CaMn6GaGe5 (P-6m2)
functional: r2SCAN
ρ_calc: 6.52 g cm⁻³

spinel Li₂NiMn₃O₈
functional: r²SCAN+U
ρ_calc: 4.45 g cm⁻³
energy relative to competing phases: -26 meV atom⁻¹

ZnGa₂SiAs₄ (I4̄2m)
functional: r2SCAN
ρ_calc: 5.00 g cm⁻³
energy relative to competing phases: 1 meV atom⁻¹
cohesive energy (E_coh): 3.27 eV atom⁻¹

V3Ni2Si (Fd-3m)
functional: r2SCAN
ρ_calc: 6.64 g cm⁻³
energy relative to competing phases: 67 meV atom⁻¹
cohesive energy (E_coh): 5.02 eV atom⁻¹
DOS at the Fermi level: 0.61 per eV per atom

glassy 78.8SiO₂-21.2Ta₂O₅ (mol%)
functional: a learned potential
volumetric mass density: 3.847 g cm⁻³
atomic number density ρ0: 63.225 atoms/nm³
mean coordination of the cations: 4.411

W₂Ga₅ (P4/mbm), no spin
functional: r2SCAN
ρ_calc: 10.68 g cm⁻³
cohesive energy (E_coh): 4.26 eV atom⁻¹
DOS at the Fermi level: 0.402 per eV per atom

BiRuIrTeSeS (P2₁)
functional: optB86b-vdW
ρ_calc: 10.30 g cm⁻³
energy relative to competing phases: 72 meV atom⁻¹

Sr₂TiTaO₆ (P2₁/c)
functional: r²SCAN+U
ρ_calc: 6.53 g cm⁻³
energy relative to competing phases: -20 meV atom⁻¹

Cu₂Mg₇Zn₁₉Te₂₇ (Imm2)
functional: r2SCAN
ρ_calc: 5.17 g cm⁻³
energy relative to competing phases: 27 meV atom⁻¹
cohesive energy (E_coh): 2.62 eV atom⁻¹

Tl₂LiAgI₂Cl₂ (Pmm2)
functional: HSE06
ρ_calc: 5.328 g cm⁻³
avg. NN distance rNN: 2.833 Å
cell parameter a: 4.362 Å
b lattice parameter: 5.612 Å
c lattice constant: 10.80 Å
⟨dNN⟩ for I: 3.070 Å

Sn3Br4F8 (P21/c)
functional: rev-vdW-DF2
ρ_calc: 3.85 g cm⁻³
energy relative to competing phases: 9 meV atom⁻¹

glassy 34.2B₂O₃-34.9MgO-17.4SiO₂-13.4CaO (mol%)
functional: r²SCAN+rVV10
remark: a learned potential made the glass
volumetric mass density: 2.532 g cm⁻³
Young modulus: 69.672 GPa
average cation coordination: 4.055
average nearest-neighbor bond length: 1.783 Å
formation energy: -2.804 eV atom⁻¹

SrPt2Ge2 (I4/mmm)
functional: r2SCAN
ρ_calc: 10.4 g cm⁻³

SrNiO₂ (Pmmn)
functional: r²SCAN+U
ρ_calc: 5.63 g cm⁻³

glassy 47.7HfO₂-38.6SiO₂-13.6Al₂O₃ (mol%)
functional: r²SCAN+rVV10
remark: a learned potential made the glass
density d: 5.51 g cm⁻³

glassy 73.4Ta₂O₅-10.1Nb₂O₅-16.5BaO (mol%)
functional: r²SCAN+rVV10
remark: a learned potential made the glass
volumetric mass density: 7.094 g cm⁻³
Young modulus: 87.371 GPa
average cation coordination: 5.978
average nearest-neighbor bond length: 2.079 Å
formation energy: -3.051 eV atom⁻¹

Ta5Ge4 (I4/m)
functional: r2SCAN
ρ_calc: 11.79 g cm⁻³
energy relative to competing phases: 265 meV atom⁻¹
cohesive energy (E_coh): 6.25 eV atom⁻¹
DOS at the Fermi level: 0.63 per eV per atom

Al6AsSb5 (Pmm2)
functional: r2SCAN
ρ_calc: 4.127 g cm⁻³
avg. NN distance rNN: 2.606 Å
cell parameter a: 4.315 Å
b lattice parameter: 12.96 Å
c lattice constant: 6.084 Å
mean Al-site bond distance (CN = 4): 2.642 Å

amorphous Nb76Ti24 oxide
functional: r²SCAN+rVV10
remark: a learned potential made the glass
volumetric mass density: 4.246 g cm⁻³
Young modulus: 79.645 GPa
average cation coordination: 5.626
average nearest-neighbor bond length: 1.955 Å
formation energy: -2.933 eV atom⁻¹

MgCo4NiSi2 (P4/mmm)
functional: PBEsol
ρ_calc: 7.26 g cm⁻³
energy relative to competing phases: 114 meV atom⁻¹
DOS at the Fermi level: 0.95 per eV per atom

MgZnSnO₄ (P4₁22)
functional: r2SCAN
ρ_calc: 5.64 g cm⁻³
energy relative to competing phases: -16 meV atom⁻¹
cohesive energy (E_coh): 4.68 eV atom⁻¹

Co₄GaGe₃ (R3)
functional: r2SCAN
ρ_calc: 8.87 g cm⁻³
energy relative to competing phases: 39 meV atom⁻¹
cohesive energy (E_coh): 4.26 eV atom⁻¹
DOS at the Fermi level: 0.19 per eV per atom

amorphous Si61La39 oxynitride with 17% N
functional: r²SCAN+rVV10
remark: a learned potential made the glass
density d: 4.32 g cm⁻³

Fe₂CoRuP₂ (Pmc2₁)
functional: r2SCAN
ρ_calc: 8.18 g cm⁻³